When holes in BaMg(SO₄)₂ [R3̄] is calculated with HSE06 + SOC (remark: The holes are so heavy that they may hop rather than move in bands, which the calculation assumes), the maximum PF/τ at 300 K is 12 ×10¹⁰ W/(m K² s), the maximum PF/τ at 600 K is 18 ×10¹⁰ W/(m K² s) and the maximum PF/τ at 900 K is 18 ×10¹⁰ W/(m K² s).